First-principles data

According to r²SCAN+rVV10, Fm-3m SrS(100) on P4/nmm LaCuOS(001) has a work of separation per unit area of 1.04 J m⁻², a minimum distance across the interface d$_{min}$ of 2.25 angstrom and an interfacial dipole energy of -1.08 eV.
According to r2SCAN, ZrNi (Pnma) has a L* value of 79, an a* (CIELAB colour) of 1, a color parameter b* of 3 and a C* (CIELAB color) of 4.
According to Boltzmann equation in r²SCAN, with N's mass set to 56, Hf$_{2}$InN (P6$_{3}$/mmc, no. 194) (temperature: 300, mass of: N, mass: 56.0) has a mean relative phonon linewidth at room temperature (BTE, r2SCAN, one element's mass changed) of 0.50 %, a wave-like tunneling fraction of the lattice thermal conductivity at room temperature from the Boltzmann transport equation in r2SCAN with the mass of one element altered of 0.86 %, a 4-phonon to total scattering rate ratio τ$_{4ph}$⁻¹/τ$_{tot}$⁻¹ for heat-carrying modes with one element's mass rescaled (phonon BTE, r2SCAN, 300 K) of 9.0 % and a phonon mean free path at 50% cumulative lattice thermal conductivity at room temperature (BTE, r2SCAN, one element's mass changed) of 30.0 nm.
At the r2SCAN level, jadeite (NaAlSi$_{2}$O$_{6}$) (C2/c, no. 15) (T = 300 K) shows a lattice thermal conductivity along the a axis within a single 100 nm grain of 5.0 W m-1 K-1, a κ$_{L}$ ∥ b (within one 100 nm grain) of 5.2 W m-1 K-1 and a lattice thermal conductivity κ$_{L}$ of an individual 100 nm crystallite along the c axis of 8.3 W m-1 K-1.
At the HSE06+D3 level, C$_{2}$N$_{2}$Te (Cmce, no. 64) shows a longest center-to-vertex distance in the Te coordination polyhedron of 2.084 angstrom.
According to DD-RSH-CAM+SOC, C$_{4}$Se$_{6}$ (P2$_{1}$/c, no. 14) has a calculated energy band gap of 2.14 eV.
According to r²SCAN+rVV10, silver indium telluride (AgInTe$_{2}$) (P$\bar{4}$m2, no. 115) (T = 300 K) has a phonon frequency below which 50% of the heat is carried for a grain size of 100 nm of 34 cm^-1 and a phonon frequency below which 90% of the heat is carried for a grain size of 100 nm of 81 cm^-1.
At the r²SCAN+U shifted to the HSE06 gap level, Ba$_{2}$LaCu$_{2}$CoO$_{7}$ (Pmmm, no. 47) shows a calculated offset of the absorption onset above the band gap of 0.54 eV, a threshold energy for direct absorption of 10 per micrometer of 2.18 eV, a coefficient of direct absorption for 589 nm light of 3.7 per μm and a maximum theoretical PV efficiency for a 0.5-micrometer-thick absorber (direct absorption only) of 15.6 %.